Task: estimate the r2SCAN result for FeCo2AuN [#123].
Answer: C$_{11}$ 364 GPa, C$_{12}$ 156 GPa, C$_{13}$ 126 GPa, C$_{33}$ 320 GPa, C$_{44}$ 70.7 GPa and C$_{66}$ 80.0 GPa

Task: estimate the r2SCAN result for La$_4$NiPt [P2$_1$/m, No. 11].
Answer: C$_{46}$ -4.0 GPa

Task: estimate the r2SCAN result for Fe$_5$RhAl$_6$ [Cmmm, No. 65].
Answer: C$_{11}$ 280 GPa, C$_{12}$ 79.4 GPa, C$_{13}$ 107 GPa, C$_{22}$ 283 GPa, C$_{23}$ 108 GPa and C$_{33}$ 192 GPa

Q: What does r2SCAN give for Mg$_3$Pd$_3$In$_2$ [Immm, No. 71] (remark: elastically unstable)?
A: The C$_{11}$ is 119 GPa, the C$_{12}$ is 63.2 GPa, the C$_{13}$ is 53.2 GPa, the C$_{22}$ is 135 GPa, the C$_{23}$ is 39.4 GPa and the C$_{33}$ is 101 GPa.

Task: estimate the r2SCAN+rVV10 result for CaSn2Br6 [C2/m].
Answer: C$_{44}$ 10.3 GPa, C$_{55}$ 9.3 GPa, C$_{66}$ 15.5 GPa, C$_{15}$ 1.8 GPa, C$_{25}$ 2.9 GPa and C$_{35}$ 4.8 GPa

Q: What does r2SCAN give for Na$_5$NbO$_5$ [C2/c, No. 15]?
A: The C$_{11}$ is 129 GPa, the C$_{12}$ is 43.8 GPa, the C$_{13}$ is 26.2 GPa, the C$_{22}$ is 76.8 GPa, the C$_{23}$ is 52.9 GPa and the C$_{33}$ is 103 GPa.

Q: What does r2SCAN give for CaHf$_2$Zn$_9$ [R$\bar{3}$m, No. 166]?
A: The C$_{11}$ is 174 GPa, the C$_{12}$ is 60.8 GPa, the C$_{13}$ is 56.8 GPa, the C$_{33}$ is 174 GPa, the C$_{44}$ is 57.4 GPa and the C$_{14}$ is -3.2 GPa.

Q: What does r2SCAN give for SrZn$_5$ [Pnma, No. 62]?
A: The C$_{44}$ is 38.2 GPa, the C$_{55}$ is 31.5 GPa and the C$_{66}$ is 43.4 GPa.

Task: estimate the r2SCAN result for Ti$_3$W$_2$O$_{12}$ [Pbcn, No. 60].
Answer: C$_{11}$ 74.3 GPa, C$_{12}$ 27.7 GPa, C$_{13}$ 29.2 GPa, C$_{22}$ 135 GPa, C$_{23}$ 71.8 GPa and C$_{33}$ 132 GPa

Q: What does r2SCAN give for ordered Sc$_3$In$_{0.75}$Ga$_{0.25}$ [P4/mmm, No. 123]?
A: The C$_{11}$ is 113 GPa, the C$_{12}$ is 43.1 GPa, the C$_{13}$ is 42.2 GPa, the C$_{33}$ is 113 GPa, the C$_{44}$ is 49.9 GPa and the C$_{66}$ is 51.2 GPa.

Task: estimate the r2SCAN+U result for Fe$_3$Cr$_2$Si$_3$O$_{12}$ [Cc, No. 9].
Answer: C$_{11}$ 292 GPa, C$_{12}$ 108 GPa, C$_{13}$ 107 GPa, C$_{22}$ 270 GPa, C$_{23}$ 132 GPa and C$_{33}$ 268 GPa

Task: estimate the r2SCAN result for Sc4W2In3C3 [C2/c].
Answer: C$_{46}$ -2.0 GPa

Q: What does r2SCAN+U give for monoclinic CeTaO$_4$ [P2$_1$/c, No. 14]?
A: The C$_{46}$ is -5.9 GPa.

Q: What does r2SCAN+U+rVV10 give for Mn(AsF$_6$)$_2$ [P$\bar{1}$, No. 2]?
A: The C$_{44}$ is 18.1 GPa, the C$_{55}$ is 17.8 GPa, the C$_{66}$ is 13.2 GPa, the C$_{14}$ is -4.8 GPa, the C$_{15}$ is -1.4 GPa and the C$_{16}$ is -1.6 GPa.

Q: What does r2SCAN give for LaTaO4 [Cmc21]?
A: The C$_{44}$ is 58.3 GPa, the C$_{55}$ is 105 GPa and the C$_{66}$ is 57.9 GPa.

Task: estimate the r2SCAN result for Tm$_3$Pd$_4$Ge$_4$ [Immm, No. 71].
Answer: C$_{11}$ 203 GPa, C$_{12}$ 88.6 GPa, C$_{13}$ 82.8 GPa, C$_{22}$ 226 GPa, C$_{23}$ 76.7 GPa and C$_{33}$ 224 GPa

Task: estimate the r2SCAN result for La8Cu2Zn [C2/m].
Answer: C$_{46}$ -1.3 GPa

Q: What does r2SCAN give for YAuSnS$_3$ [Cmcm, No. 63]?
A: The C$_{11}$ is 78.4 GPa, the C$_{12}$ is 30.4 GPa, the C$_{13}$ is 31.3 GPa, the C$_{22}$ is 55.0 GPa, the C$_{23}$ is 28.4 GPa and the C$_{33}$ is 153 GPa.

Task: estimate the r2SCAN+rVV10 result for Cs$_3$Rb$_2$TlBr$_6$ [C2/m, No. 12].
Answer: C$_{11}$ 36.7 GPa, C$_{12}$ 4.6 GPa, C$_{13}$ 6.1 GPa, C$_{22}$ 23.9 GPa, C$_{23}$ 18.2 GPa and C$_{33}$ 22.8 GPa

Task: estimate the r2SCAN result for ordered CaZr$_{0.5}$Ti$_{0.5}$N$_2$ [P2/m, No. 10].
Answer: C$_{11}$ 382 GPa, C$_{12}$ 95.2 GPa, C$_{13}$ 76.7 GPa, C$_{22}$ 377 GPa, C$_{23}$ 78.2 GPa and C$_{33}$ 381 GPa

Q: What does r2SCAN give for NbNiRhIn [F$\bar{4}$3m, No. 216] (remark: elastically unstable)?
A: The C$_{11}$ is 150 GPa, the C$_{12}$ is 213 GPa and the C$_{44}$ is 78.5 GPa.

Q: What does r2SCAN+U+rVV10 give for CsVBr$_3$ [P6$_3$/mmc, No. 194]?
A: The C$_{11}$ is 36.4 GPa, the C$_{12}$ is 11.9 GPa, the C$_{13}$ is 8.4 GPa, the C$_{33}$ is 46.5 GPa and the C$_{44}$ is 5.5 GPa.

Q: What does r2SCAN give for ordered HgSn$_{0.5}$Si$_{0.5}$P$_2$ [I$\bar{4}$, No. 82]?
A: The C$_{11}$ is 108 GPa, the C$_{12}$ is 54.9 GPa, the C$_{13}$ is 59.5 GPa, the C$_{33}$ is 103 GPa, the C$_{44}$ is 50.1 GPa and the C$_{66}$ is 48.8 GPa.

Task: estimate the r2SCAN+U result for WMoO4 [Cmmm].
Answer: C$_{11}$ 489 GPa, C$_{12}$ 26.8 GPa, C$_{13}$ 199 GPa, C$_{22}$ 427 GPa, C$_{23}$ 147 GPa and C$_{33}$ 493 GPa